At the r2SCAN level, Cu2MgTi in Fm-3m shows a total spin moment of 0.00 μB per formula unit.
At the r2SCAN level, Eu2O5PdSr in P4/mbm shows a total spin moment of 12.00 μB per formula unit.
At the PBE level, Ho3W2B10 in C2/m (remark: 4f moments left out) shows a total spin moment of 0.00 μB per formula unit.
At the BLYP level, Al2CoPt in P4/mmm shows a total spin moment of 0.72 μB per formula unit.
At the r2SCAN level, AcGe3 in P6_3/mmc shows a total spin moment of 0.00 μB per formula unit.
At the B3LYP level, Ru2VGe in Fm-3m (remark: in its own antiferromagnetic order) shows a total spin moment of 0.00 μB per formula unit.
At the MS1 level, Ru2Rh2Co5 in Imm2 (remark: another spin order may be lower) shows a total spin moment of 10.41 μB per formula unit.
According to r2SCAN, InMg3P3 in P2_1/c has a total spin moment of 0.00 μB per formula unit.
According to r2SCAN, AgPd in Pm-3m has a total spin moment of 0.00 μB per formula unit.
At the PBE level, B3V in R-3m shows a total spin moment of 0.00 μB per formula unit.
At the r2SCAN+rVV10 level, AlBi4In3 in P-42m shows a total spin moment of 0.00 μB per formula unit.
According to r2SCAN, CrRu4Ga2Al in I4mm has a total spin moment of 1.22 μB per formula unit.